Calculated properties

When IrRhZnAl [P42/mmc] is calculated with HSE (remark: doubtful: it includes the strain energy of another functional's geometry), the energy per atom referenced to the F-43m atomic arrangement is 15.50 meV/atom.